DFT results

Ti2CoIrRh2 in #13 by MACE-MPA-0 (machine-learned potential) -> mixing energy relative to TiIrRh and TiCoRh in the P2/c structure -2.216 meV atom⁻¹